DFT results

[r²SCAN] tetragonal Pd₆SnTe (P4/mmm, tetragonal): perceptual lightness L* = 83, CIELAB red-green coordinate a* = 1, b* = 1, CIELAB chroma C* = 1
[GGA-PBEsol] γ′-Ni3Al (Pm-3m), +1.6% biaxial strain in the (001) plane: lowest q = 0 optical phonon frequency ν_opt (minus sign if imaginary) = 201.0 cm⁻¹
[r²SCAN+U] triclinic B₄CuLi₆O₁₀ (P1̄, triclinic): compression modulus = 68 GPa
[r²SCAN] monoclinic FO₃VZn (P2₁/m, monoclinic): mean atomic volume = 10.9 Å³/atom
[r²SCAN] trigonal CF₂N₂Sr₂ (P3̄m1, trigonal): calculated minimum direct band gap = 4.12 eV
[r²SCAN] rhombohedral AuLa₆N (R3̄, rhombohedral): zz component of the La electric-field-gradient tensor in its principal axis system = -18.9 ×10²¹ V/m², ηQ(La) = 0.21, La NQCC (absolute value) = 94.0 MHz, maximum lanthanum nuclear quadrupole resonance (NQR) frequency = 20.1 MHz, ηQ(N) = 0.00
[r²SCAN] hexagonal Sc₅Te₃ (P6₃/mcm, hexagonal): mean atomic volume = 22.7 Å³/atom
[N12] monoclinic CoFe₂Pt₃ (C2/m, monoclinic): ΔHf = -0.15 eV atom⁻¹
[r²SCAN] monoclinic GaH₃Na (P2₁/c, monoclinic): number of 4s electrons per gallium atom in filled states = 1.0, gallium 4s band centre (filled states only, valence band top at zero) = -6.59 eV, number of 4p electrons per gallium atom in filled states = 2.3, gallium 4p band centre (filled states only, valence band top at zero) = -1.86 eV, number of 1s electrons per hydrogen atom in filled states = 1.2, hydrogen 1s band centre (filled states only, valence band top at zero) = -2.91 eV
[r²SCAN] tetragonal B₂CoNb₂ (P4/mbm, tetragonal): shortest B–B bond length = 1.79 Å, minimum Co–B interatomic distance = 2.39 Å, minimum Nb–B interatomic distance = 2.40 Å
[r²SCAN+U] triclinic CoMgO₂₄P₆Sn₂V₃ (P1, triclinic): mean atomic volume = 12.7 Å³/atom
[r²SCAN+rVV10] orthorhombic BaCu₂Se₄Sn (011) surface (Ama2, orthorhombic), terminated by Se over 2 Cu, from the bulk band edges: surface electron affinity χ = 4.35 eV
[r²SCAN] monoclinic AgMg₅O₆ (C2/m, monoclinic): ΔHf = -2.42 eV atom⁻¹
[r²SCAN with independent particles and HSE06's gap, where absorption reaches 1 per μm] Pb3Zn3V2TeO14 (P321), gap: HSE06, wavelength: 589, thickness: 500 (remark: by direct transitions alone, 0.45 eV above the indirect gap): absorption onset (α = 1 μm⁻¹) = 4.87 eV
[r²SCAN] monoclinic AgAuS₃Te (P2₁/m, monoclinic): perceptual lightness L* = 66, CIELAB red-green coordinate a* = 0.00, b* = -2, CIELAB chroma C* = 3
[r²SCAN+rVV10] Ba2LaAlS5 (Cmc21), at 300 K: frequency at which the normalised accumulated lattice thermal conductivity reaches 50% = 41 cm⁻¹, frequency at which the normalised accumulated lattice thermal conductivity reaches 90% = 127 cm⁻¹